DFT results

When rhombohedral HfNb6N7 (R-3m) is calculated with DFT-PBEsol, the unit-cell volume (hexagonal axes, Z = 3) is 445.4 Å³.

When tetragonal RhCo3Al4 (P4/mmm) is calculated with vdW-DF2, the unit cell volume (8 atoms) is 103.5 Å³ and the volume per atom is 12.93 Å³.

We ran SevenNet-0 (machine-learned potential) on cubic RbTl2Bi (Fm-3m) and found that its volume of the unit cell is 566.8 Å³ and its number of atoms in the cell is 16.

We ran HSE06+D3 on Ag2HgGeTe3Se (Cm) and found that its unit-cell volume (16 atoms) is 463.0 Å³ and its volume per atom is 28.94 Å³.

We ran PET-OMat-S (machine-learned potential) on monoclinic Ga2Al3As5 (Cm) and found that its volume of the conventional unit cell (20 atoms) is 473.0 Å³ and its volume per atom is 23.65 Å³.

When monoclinic Cu2VI5 (Cm) is calculated with DFT-r2SCAN, the cell volume is 502.1 Å³ and the number of atoms in the cell is 16.

We ran DFT-HSE06 on orthorhombic Pb2Se3S (Fmm2) and found that its unit cell volume is 630.9 Å³ and its number of atoms in the cell is 24.

We ran PBE+D3(BJ) on orthorhombic W3VS8 (Pmm2) and found that its volume of the conventional unit cell is 205.2 Å³ and its number of formula units Z is 1.